Q: What does SevenNet-l3i5 (machine-learned potential) give for Ca1 O3 Zn2 (space group C2)?
A: The cell volume V (Z = 4) is 335.6 Å³ and the volume per atom is 13.98 Å³.

Q: What does r2SCAN give for Ga3 Mn2 Ti3 (space group P-62m)?
A: The cell volume V (8 atoms) is 123.4 Å³.

Q: What does rev-vdW-DF2 give for Br1 H1 Hf1 S1 (space group R3m)?
A: The cell volume V (hexagonal axes) is 210.4 Å³ and the number of formula units Z is 3.

Task: estimate the r2SCAN result for RbCsAu4AsP (space group F222).
Answer: cell volume V (32 atoms) 1080 Å³

Task: estimate the PET-MAD-S 1.6+D3(BJ) (machine-learned potential) result for antimony(III) telluride (space group R-3m).
Answer: cell volume V (hexagonal axes, Z = 3) 493.3 Å³

Q: What does optB88-vdW give for Ba1 Ga1 Pd2 (space group R-3m)?
A: The cell volume V (hexagonal axes, Z = 3) is 290.8 Å³ and the volume per atom is 24.23 Å³.

Task: estimate the r2SCAN result for Ni5Zn2Al (space group I4/mmm).
Answer: cell volume V 180.2 Å³ and number of formula units Z 2

Q: What does optB88-vdW give for Hf1 S4 Se2 Zr2 (space group P-3m1)?
A: The cell volume V (Z = 1) is 210.7 Å³ and the volume per atom is 23.41 Å³.

Task: estimate the PBE result for C1 Hf1 N1 Zr1 (space group P1).
Answer: cell volume V 198.4 Å³ and number of atoms in the cell 16

Task: estimate the PBE result for Se1 Te1 Zn2 (space group P3m1).
Answer: cell volume V (4 atoms) 106.2 Å³

Q: What does AM05 give for tantalum mononitride (space group P6₃/mmc)?
A: The cell volume V is 42.26 Å³ and the number of formula units Z is 2.

Q: What does r2SCAN give for Hf3Nb5C8 (space group Amm2)?
A: The cell volume V is 372.9 Å³ and the number of atoms in the cell is 32.

Task: estimate the r²SCAN+rVV10 result for Bi12 Rh3 Ti1 (space group R-3).
Answer: cell volume V (hexagonal axes) 1392 Å³, number of atoms in the cell 48 and volume per atom 28.99 Å³

Q: What does r²SCAN+rVV10 give for lead monoxide (space group Aem2)?
A: The cell volume V is 762.4 Å³ and the number of atoms in the cell is 40.

Task: estimate the MS2 result for SrPd2Ga2 (space group I4/mmm).
Answer: cell volume V (Z = 2) 199.8 Å³

Q: What does PBEsol give for Al1 B2 Lu1 O6 (space group R-3)?
A: The cell volume V (hexagonal axes, 30 atoms) is 283.9 Å³.